Calculated properties

We ran r²SCAN+rVV10 with HSE06 band edges on an I interstitial (I_i) in thorium nitride iodide in P4/nmm and found that its unpaired electrons (charge +1) is 0.00, its unpaired electrons (charge 0) is 1 and its unpaired electrons (charge -1) is 0.00.